KFeAs₂O₇ (P2₁/c, #14); r2SCAN+U; cell volume V: 642.0 Å³; number of formula units Z: 4
Li(NH₃)BH₄ (lithium borohydride monoammoniate) (Pnma, #62); r2SCAN+rVV10; cell volume V (Z = 4): 348.8 Å³
Fe₃CoB₄ (Pm, #6); DFT (r2SCAN); cell volume V: 63.76 Å³; number of atoms in the cell: 8
Na₂H₄InO₄Cl (P4/nmm, #129); MACE-MPA-0+D3(BJ) (machine-learned potential); cell volume V: 323.5 Å³; number of atoms in the cell: 24
Pb₂Zn₃STe₄ (R3m, #160); optB88-vdW; cell volume V (hexagonal axes): 989.5 Å³; number of atoms in the cell: 30
CN (Pnnm); hybrid DFT (HSE06); cell volume V (Z = 4): 48.63 Å³
CdBiAs (P3m1, #156); hybrid DFT (HSE06); cell volume V: 80.01 Å³; number of formula units Z: 1
MnFePt₆ (Fm3̄m, #225); DFT (r2SCAN); cell volume V (32 atoms): 474.4 Å³
PdP₄ (P2₁/c, #14); DFT (r2SCAN); cell volume V (Z = 2): 169.9 Å³
CuAu-ordered InGaP₂; GFN1-xTB (tight binding); cell volume V: 96.26 Å³; number of formula units Z: 1; volume per atom: 24.06 Å³
Mg₂SSe (P4̄m2, #115); r2SCAN+rVV10; cell volume V: 96.50 Å³; number of formula units Z: 1; volume per atom: 24.13 Å³
Hf3TiNi2Si4 (Amm2); DFT-PBEsol; cell volume V (20 atoms): 297.6 Å³
Na₂BaSiTe₄ (I4̄2m, #121); DFT (r2SCAN); cell volume V (16 atoms): 563.9 Å³
cubic CsPbCl3 (Pm-3m); DFT-PBE; cell volume V (5 atoms): 187.7 Å³
Ag₂CuO₂ (R3̄m, #166); RPBE; cell volume V (hexagonal axes, Z = 3): 196.5 Å³
TaSbO₅ (I4mm, #107); DFT (r2SCAN); cell volume V (Z = 2): 258.0 Å³
BaPtSi (I4₁md, #109); DFT (r2SCAN); cell volume V (12 atoms): 299.9 Å³
Rb₂TiTeS₂ (Cmcm, #63); r2SCAN+rVV10; cell volume V (24 atoms): 729.8 Å³
LaBiAl2O6 (I-42m); DFT-PBEsol; cell volume V: 214.7 Å³; number of atoms in the cell: 20
Ag₂N₂C₂SO (Pm, #6); DFT (LDA); cell volume V (8 atoms): 125.2 Å³
HfPdAu (P4/nmm, #129); DFT (r2SCAN); cell volume V: 105.4 Å³; number of atoms in the cell: 6
Ruddlesden-Popper Sr3Fe2O6 (I4/mmm); r2SCAN+rVV10; cell volume V: 298.3 Å³; number of formula units Z: 2
Au2GaS3 (Cc); N12; cell volume V: 526.6 Å³; number of atoms in the cell: 24
Zr₃Fe₂In₃ (P6̄2m, #189); DFT (r2SCAN); cell volume V (8 atoms): 156.6 Å³